Formula	Symmetry	Case	Functional	Remark	Result
intermetallic Sc3CrRu4	P4/mmm	-	r2SCAN	-	electrons per atom (filled shells, Sc 3d) 1.8; band centre from the Fermi level (filled shells, Sc 3d) -1.94 eV; electrons per atom (filled shells, Cr 3d) 4.9; band centre from the Fermi level (filled shells, Cr 3d) -2.15 eV; electrons per atom (filled shells, Ru 4d) 7.5; band centre from the Fermi level (filled shells, Ru 4d) -2.00 eV
Ba2HfSe4 (barium hafnium selenide)	I4/mmm	biaxially strained by +1.5% in the (001) plane, cell otherwise fixed	HSE06	without LO-TO splitting	top optical phonon 210 cm-1
Cs3AsCl6	P21/c	-	r2SCAN+rVV10	-	distance to the next valence band 0.00 eV
Ag2Ta4O11	R-3c	Ti on Ta's site, site 18e at 0.36 0 0.25, in equilibrium with the phases into which the crystal would decompose	r2SCAN with HSE06 band edges	further charges may be stable	formation energy with Fermi level at valence band top (charge +1) 1.33 eV; formation energy with Fermi level at valence band top (charge 0) 1.32 eV; formation energy with Fermi level at valence band top (charge -1) 2.20 eV
ZnGa11	P6/mmm	-	r2SCAN	-	width of hyperbolic range 0.00 eV; mean interband ε2 from 800 to 2500 nm 101
YCu2Ga5	Immm	-	r2SCAN	-	field gradient Vzz (Y) 3.91 ×10²¹ V/m²; field gradient's asymmetry (Y) 0.63; field gradient Vzz (Cu) 1.06 ×10²¹ V/m²; field gradient's asymmetry (Cu) 0.39; quadrupole coupling size (Cu) 5.61 MHz; highest NQR line (Cu) 2.87 MHz
TiCoGe (titanium cobalt germanide)	P-62m	-	r2SCAN	doubtful: two programs disagree under PBEsol	extinction coefficient at 589 nm 3.438
Ca2Au3Zn	Cm	-	r2SCAN	-	plasma frequency 5.15 eV; rms Fermi velocity 7.39 ×10⁵ m/s; resistivity times mean free path 14.2 ×10⁻¹⁶ Ω m²; lowest plasma frequency 4.67 eV; highest plasma frequency 5.83 eV; resistivity times mean free path along best axis 11.5 ×10⁻¹⁶ Ω m²